## GdOs2Si2 in I4/mmm
r2SCAN meta-GGA results
volume: 16.9 Å³/atom

## Ni2ScNbO6 in R3
r2SCAN+U results
volume: 10.9 Å³/atom

## MgZrSc5Sn in Amm2
PET-OMat-S (machine-learned potential) results
volume: 23.2 Å³/atom

## SbKr3F11 in P-1
r2SCAN+rVV10 results
volume: 16.3 Å³/atom

## Ti3NbCN3 in P4mm
HISS results
volume: 9.7 Å³/atom

## SrCaCo4C4 in I422
HSE06 hybrid DFT results
volume: 15.1 Å³/atom

## SrPt2ZnIn in I-4m2
DFT (PBEsol) results
volume: 20.9 Å³/atom

## K3PuO4 in Cmmm
r2SCAN meta-GGA results
volume: 17.6 Å³/atom

## Heusler Pd2ZrAl in Fm-3m
r2SCAN-L results
volume: 16.7 Å³/atom

## Na2LiCdF6 in P2_1/c
r2SCAN meta-GGA results
volume: 12.1 Å³/atom

## ordered Zn2Se0.5S0.5Po in I-4, +2% strain applied along the [110] axis
HSE06 hybrid DFT results
volume: 26.5 Å³/atom

## La6ZnSb15 in Imm2
r2SCAN+rVV10 results
volume: 29.9 Å³/atom